Computed values

We ran DFT-PBEsol on cubic LiPtNiGa (space group No. 216) and found that its lowest optical phonon frequency at Γ (imaginary shown as negative) is 150.2 cm^-1.